compound	symmetry	case	functional	result
BaLaAuSe3	Cmcm, #63	-	r²SCAN and r²SCAN+rVV10	static dielectric constant 16
chalcopyrite ZnGeP2	I-42d, #122	-	PBEsol, with the gap widened to HSE06's	ion-clamped dielectric constant (Eg increased to the HSE06 value) 10.3; static dielectric constant ε0 with a scissor correction to the HSE06 gap 12.0
Sn2O3	C2/m, #12	biaxially strained by +2% in the (001) plane	DFT (LDA)	total energy per atom referenced to zero strain 4.965 meV/atom; direction-averaged in-plane stress σip (positive for tension) 2.629 GPa
MnPd12Cu6	R-3, #148	-	DFT-r2SCAN	bulk modulus B0 172 GPa